Simulation summary

With hybrid DFT (HSE06), we obtain for rhombohedral Mg₅Se₃Te₂ [R3m] a volume of the conventional unit cell (hexagonal axes) of 875.2 Å³ and a number of formula units Z of 3.
With PET-MAD-S 1.6 (machine-learned potential), we obtain for monoclinic AlInS₂ [C2/c] a volume of the conventional unit cell of 392.2 Å³ and a number of formula units Z of 4.
With DFT (r2SCAN), we obtain for MgTi2Zn [P4mm] a volume of the conventional unit cell (4 atoms) of 69.10 Å³.
With PET-OMAD-S (machine-learned potential), we obtain for orthorhombic Al₈Os₃Ru [Immm] a volume of the conventional unit cell (24 atoms) of 330.1 Å³.
Calculations on tetragonal CoCuEuP₂ [I-4m2] with DFT (PBEsol) yield a volume of the conventional unit cell of 144.0 Å³ and a number of formula units Z of 2.
Calculations on monoclinic ordered Cu₂Si₀.₅Ge₀.₅Se₃ [Cm] with PET-OMat-S (machine-learned potential) yield a volume of the conventional unit cell (24 atoms) of 524.0 Å³.
Calculations on chalcopyrite AlAgTe₂ with PET-MAD-S 1.6+D3(BJ) (machine-learned potential) yield a volume of the conventional unit cell of 481.9 Å³ and a number of formula units Z of 4.
With DFT (PBEsol), we obtain for rhombohedral ordered In₀.₅Al₀.₅P₀.₅As₀.₅ [R3m] a volume of the conventional unit cell (hexagonal axes, 24 atoms) of 578.2 Å³.
With DFT (r2SCAN), we obtain for orthorhombic RuCeGeH₂ [Cmcm] a volume of the conventional unit cell of 257.6 Å³ and a number of atoms in the cell of 20.
With r²SCAN+rVV10, we obtain for rhombohedral NbSeS [R3m] a volume of the conventional unit cell (hexagonal axes) of 190.1 Å³, a number of atoms in the cell of 9 and a volume per atom of 21.12 Å³.
With DFT (r2SCAN), we obtain for scheelite-type MoBaO₄ [I4₁/a] a volume of the conventional unit cell of 402.5 Å³, a number of formula units Z of 4 and a volume per atom of 16.77 Å³.
With DFT (PBEsol), we obtain for rhombohedral In₃ScO₆ [R3] a volume of the conventional unit cell (hexagonal axes) of 374.9 Å³ and a number of formula units Z of 3.
Calculations on YSc3Cu4 [Im-3m] with PET-MAD-S 1.6 (machine-learned potential) yield a volume of the conventional unit cell (16 atoms) of 287.5 Å³.
Calculations on rhombohedral CsHSe [R3m] with DFT (PBEsol) yield a volume of the conventional unit cell (hexagonal axes) of 291.2 Å³ and a number of atoms in the cell of 9.
Calculations on orthorhombic Al₃ScLa₂O₉ [Cmmm] with DFT (PBE) yield a volume of the conventional unit cell (Z = 2) of 318.5 Å³.
Calculations on tetragonal AgTi₂ [I4/mmm] with BEEF-vdW yield a volume of the conventional unit cell (Z = 2) of 105.4 Å³.
With rVV10, we obtain for triclinic C₆H₁₂Se₂ [P-1] a volume of the conventional unit cell of 411.6 Å³, a number of formula units Z of 2 and a volume per atom of 10.29 Å³.
Calculations on orthorhombic Ga₅Sb₃Se₃ [Pmm2] with PET-OMAD-S (machine-learned potential) yield a volume of the conventional unit cell of 304.3 Å³ and a number of atoms in the cell of 11.
With vdW-DF-cx, we obtain for orthorhombic HgBa₂S₅ [Pnma] a volume of the conventional unit cell of 855.7 Å³ and a number of formula units Z of 4.
With DFT (r2SCAN), we obtain for hexagonal AlTi₂B₂ [P-6m2] a volume of the conventional unit cell of 60.05 Å³ and a number of atoms in the cell of 5.
Calculations on triclinic ScMnCdHoO₆ [P-1] with r²SCAN+U yield a volume of the conventional unit cell of 224.6 Å³ and a number of formula units Z of 2.
Calculations on tetragonal Cu₂CeSi₂ [I4/mmm] with DFT (r2SCAN) yield a volume of the conventional unit cell of 161.2 Å³ and a number of formula units Z of 2.
With r²SCAN+U, we obtain for monoclinic CaCo₃P₄O₁₄ [P2₁/c] a volume of the conventional unit cell of 495.9 Å³ and a number of formula units Z of 2.
With DFT (r2SCAN), we obtain for orthorhombic Zn₃AuCa₄ [Pmm2] a volume of the conventional unit cell (Z = 1) of 207.4 Å³.
Calculations on V6FeAu [Pm-3] with DFT (PBEsol) yield a volume of the conventional unit cell (Z = 1) of 103.8 Å³ and a volume per atom of 12.98 Å³.
Calculations on orthorhombic SbB₂P₃ [Cmcm] with DFT (PBEsol) yield a volume of the conventional unit cell (Z = 4) of 450.1 Å³.
With DFT (LDA), we obtain for NaLi3Sr2S4 [Cm] a volume of the conventional unit cell of 411.1 Å³ and a number of formula units Z of 2.
Calculations on monoclinic Ga₂AuAgSe₄ [P2/m] with DFT (r2SCAN) yield a volume of the conventional unit cell of 248.4 Å³ and a number of formula units Z of 1.
With PBE+D3, we obtain for antiperovskite Li₃OBr [Pm-3m] a volume of the conventional unit cell (5 atoms) of 60.67 Å³.
Calculations on tetragonal Zn₂Pd₉Nb [P4/mmm] with DFT (r2SCAN) yield a volume of the conventional unit cell of 177.6 Å³, a number of atoms in the cell of 12 and a volume per atom of 14.80 Å³.
With DFT (r2SCAN), we obtain for tetragonal ZrTaC₂ [I4₁/amd] a volume of the conventional unit cell (16 atoms) of 191.6 Å³.
Calculations on rhombohedral VS₂H [R3m] with MACE-MPA-0+D3(BJ) (machine-learned potential) yield a volume of the conventional unit cell (hexagonal axes, 12 atoms) of 167.1 Å³.